First-principles data

crystal & symmetry & theory & effective mass of electrons at an angle of 10° to [01−1] [m_e] & effective mass of electrons at an angle of 32° to [011] [m_e] & electron effective mass me* at 11° from a [m_e] \\
\hline
C13H12Br2N4OZn & P-1 & r2SCAN+rVV10 & 2.5 & 7.9 & 21 \\